Simulation summary

- trigonal LiAgOsBr₆ (P3̄1c, #163): r2SCAN+rVV10 magnetic moment per atom 0.0 μB per atom
- Ca2TiSe4 (P1): r2SCAN (remark: the magnetic order is undecided) magnetic moment per atom 0.0 μB per atom
- monoclinic Pb₂Cu₃B₄O₁₁ (P2/c, #13): r2SCAN+U magnetic moment per atom 0.1 μB per atom
- monoclinic Hf₂MnGa₆ (C2/m, #12): r2SCAN magnetic moment per atom 0.3 μB per atom